Simulation summary

Q: What does r²SCAN give for Rb2CaH4 (space group I4/mmm)?
A: The abs(CQ) for Ca is 0.125 MHz and the highest-frequency Ca NQR line is 0.027 MHz.

Q: What does r²SCAN give for SrBiCuS₃ (space group P2₁/m, no. 11)?
A: The abs(CQ) for Bi is 119 MHz, the highest-frequency Bi NQR line is 19.7 MHz, the principal EFG component Vzz at the Cu site is 1.58 ×10²¹ V/m², the asymmetry parameter of the electric field gradient at Cu is 0.45, the abs(CQ) for Cu is 8.40 MHz and the highest-frequency Cu NQR line is 4.34 MHz.

Task: estimate the r²SCAN result for TlZn(SO₄)Cl (space group P2₁/c, no. 14).
Answer: abs(CQ) for Cl 22.5 MHz and highest-frequency Cl NQR line 11.2 MHz

Task: estimate the r2SCAN+rVV10 result for C₆H₂₀BGaO (space group P-1, no. 2).
Answer: abs(CQ) for B 1.07 MHz, highest-frequency B NQR line 0.610 MHz, principal EFG component Vzz at the O site -19.7 ×10²¹ V/m², asymmetry parameter of the electric field gradient at O 0.64, abs(CQ) for O 12.2 MHz and highest-frequency O NQR line 3.43 MHz

Q: What does r2SCAN+rVV10 give for CsInPuSe₃ (space group P2₁/m, no. 11)?
A: The abs(CQ) for In is 128 MHz and the highest-frequency In NQR line is 21.3 MHz.

Task: estimate the r²SCAN result for Ba₂ZnIn₇ (space group P-4m2, no. 115).
Answer: abs(CQ) for Zn 10.5 MHz and highest-frequency Zn NQR line 3.15 MHz

Q: What does r2SCAN+rVV10 give for BaSrCuZn (space group R3m, no. 160)?
A: The abs(CQ) for Sr is 0.892 MHz, the highest-frequency Sr NQR line is 0.149 MHz, the principal EFG component Vzz at the Cu site is 4.17 ×10²¹ V/m², the asymmetry parameter of the electric field gradient at Cu is 0.00, the abs(CQ) for Cu is 22.2 MHz and the highest-frequency Cu NQR line is 11.1 MHz.

Q: What does r2SCAN+rVV10 give for ZrSb (space group P6₃/mmc, no. 194)?
A: The abs(CQ) for Sb is 37.3 MHz and the highest-frequency Sb NQR line is 11.2 MHz.

Q: What does r²SCAN give for magnesium sulphite (MgSO₃) (space group Pnma, no. 62)?
A: The abs(CQ) for S is 32.0 MHz and the highest-frequency S NQR line is 16.1 MHz.

Task: estimate the r²SCAN result for NaCoZnH₆ (space group P312, no. 149).
Answer: abs(CQ) for Co 23.9 MHz, highest-frequency Co NQR line 5.12 MHz, principal EFG component Vzz at the Zn site 9.82 ×10²¹ V/m², asymmetry parameter of the electric field gradient at Zn 0.00, abs(CQ) for Zn 29.0 MHz and highest-frequency Zn NQR line 8.69 MHz

Task: estimate the r²SCAN result for Pd₈Zn₂S (space group Immm, no. 71).
Answer: abs(CQ) for S 3.33 MHz and highest-frequency S NQR line 1.71 MHz

Q: What does r2SCAN+U give for MgMn3TiO8 (space group Cm)?
A: The abs(CQ) for Ti is 30.6 MHz and the highest-frequency Ti NQR line is 6.17 MHz.